According to DFT (PBEsol), Cu$_3$GeLa [#8] has an average of the 5 shortest interatomic distances from the Cu site of 2.505 Å.